Nb2KRbO6 in Amm2 by PBE → unit-cell volume 277.4 Å³, number of formula units Z 2, volume per atom 13.87 Å³
CuIrLa2C in P4/mmm by HSE06 → volume of the conventional unit cell (5 atoms) 109.1 Å³
Pt6Pd2Ru in Immm by vdW-DF2 (remark: doubtful: the cells may be in different spin or electronic states, so their differences needn't come from the stated change) → unit cell volume (18 atoms) 307.8 Å³, volume per atom 17.10 Å³
Rh5Pt in P4/mmm by rSCAN → conventional cell volume 84.02 Å³, number of formula units Z 1, volume per atom 14.00 Å³